First-principles data

## Sc2CuAl in P4/mmm
PET-OMat-S (machine-learned potential) results
bulk modulus: 81 GPa

## O2Si in C2, #5
r2SCAN+rVV10 results
bulk modulus: 18 GPa
measured: O2Si (amorphous): bulk modulus 36.5 GPa (isothermal)